Simulation summary

LDA predicts that Ag$_3$AlCu$_2$ (P2/m, monoclinic) (remark: doubtful: it includes the strain energy of another functional's geometry) has an E$_{mix}$ (ref. Cu$_5$Al and Ag$_5$Al, both P2/m) of 71.21 meV atom⁻¹.